First-principles data

formula  symmetry  method  C46 [GPa]
PtO(PO4)  C2/c  r²SCAN  -6.8